First-principles data

crystal  space group  case  measured  method  result
ZrSiO4  I41/amd  -  linear thermal expansion coefficient 4 10⁻⁶/K (zircon, ceramic, average), Grüneisen parameter 0.89 (zircon, from thermal expansion, bulk modulus and specific heat, from elastic constants), heat capacity 98.4 J/(mol K) (zircon, 298 K), standard entropy 20.2 cal/(mol K) (zircon, 298 K)  PET-OMAD-S (machine-learned potential)  frequency of the lowest Γ-point optical mode (negative values denote imaginary frequencies) 137.0 cm⁻¹; mean linear thermal expansivity at 300 K 2.797 ppm/K; Grüneisen coefficient at a temperature of 300 K 0.681; constant-pressure heat capacity (Cp) at 300 K 101.46 J/(mol K); S_298.15 87.00 J/(mol K)
BAlSb2  R3m  -  -  DFT (PBEsol)  S_298.15 112.64 J/(mol K)
RaAcPt2 intermetallic  P21/m  -  -  r2SCAN, harmonic, at constant volume  molar heat capacity at constant volume at 298 K (harmonic, r²SCAN) 98.8 J/(mol K)
Zr5CuSn3 intermetallic  P63/mcm  -  -  PET-MAD corrected by r2SCAN, by thermodynamic integration  melting temperature 2084 K; heat of fusion by a potential corrected by DFT 330.3 kJ/mol; volume change on melting (DFT-corrected potential) 7.0 %
rubidium beryllium fluoride RbBe2F5  P31m  -  -  PET-MAD, harmonic (on a structure that the potential relaxed and DFT didn't)  upper-to-lower edge frequency ratio of the lowest phonon band gap (machine-learning potential, 1 if no gap) 1.1; zero-point vibrational energy (ZPVE) from a machine-learning interatomic potential 71.8 meV per atom; vibrational entropy at 298 K from a machine-learning potential 180.0 J/(mol K); harmonic vibrational heat capacity at T = 298 K using a machine-learning force field (MLFF) 145.6 J/(mol K)
GeIrSe  P21/c  element: Ge  -  r2SCAN+rVV10, harmonic, at constant volume  molar heat capacity at constant volume at 298 K (harmonic, r²SCAN) 69.3 J/(mol K)
rubidium sodium gadolinium chloride Rb2NaGdCl6  I4/m  -  -  harmonic phonons (r2SCAN+rVV10, with PBEsol's Born charges)  ratio of upper to lower edge energy of the lowest-energy phonon gap with the r2SCAN meta-GGA (taken as 1 if gapless) 1.08; phonon zero-point energy computed with the r2SCAN functional 23.0 meV per atom; vib. entropy (298 K, r2SCAN) 441 J/(mol K); molar heat capacity at constant volume at 298 K (harmonic, r²SCAN) 240 J/(mol K)
ScPO4  Cmcm  -  ScPO4 (I41/amd): heat capacity 93.05 J/(mol K) (298 K)  PET-OMAD, quasi-harmonic to first order, at constant pressure (on a structure that the potential relaxed and DFT didn't)  constant-pressure heat capacity at 300 K from a machine-learning potential 102.6 J/(mol K)
Heusler ZrCu2In  -  -  -  PET-OMAD-S (machine-learned potential)  frequency of the lowest Γ-point optical mode (negative values denote imaginary frequencies) 130.6 cm⁻¹; mean linear thermal expansivity at 300 K 14.26 ppm/K; Grüneisen coefficient at a temperature of 300 K 2.050; constant-pressure heat capacity (Cp) at 300 K 98.48 J/(mol K); S_298.15 150.72 J/(mol K)
Cu3Au-type Pt3Pb  -  -  -  DFT-LDA  frequency of the lowest Γ-point optical mode (negative values denote imaginary frequencies) 86.22 cm⁻¹; mean linear thermal expansivity at 300 K 11.73 ppm/K; Grüneisen coefficient at a temperature of 300 K 3.168; constant-pressure heat capacity (Cp) at 300 K 101.80 J/(mol K); S_298.15 184.52 J/(mol K)
yttrium scandium boride YScB4  Pmmm  -  -  PET-OMAD-S (machine-learned potential)  mean linear thermal expansivity at 300 K 6.679 ppm/K; Grüneisen coefficient at a temperature of 300 K 1.258; constant-pressure heat capacity (Cp) at 300 K 103.68 J/(mol K); S_298.15 80.34 J/(mol K)
thallium bismuth selenide TlBiSe2  C2/m  -  -  PET-OMAD-S (machine-learned potential)  mean linear thermal expansivity at 300 K 21.13 ppm/K; Grüneisen coefficient at a temperature of 300 K 1.717; constant-pressure heat capacity (Cp) at 300 K 101.44 J/(mol K); S_298.15 206.60 J/(mol K)